Calculated properties

DFT-r2SCAN predicts that BaPdS (barium palladium sulfide) (I4/mmm) has a unit cell volume (Z = 8) of 692.9 Å³.
DFT (LDA) gives In₃AlS₆ (indium aluminum sulfide) (Cm) a cell volume V of 430.5 Å³, a number of formula units Z of 2 and a volume per atom of 21.52 Å³.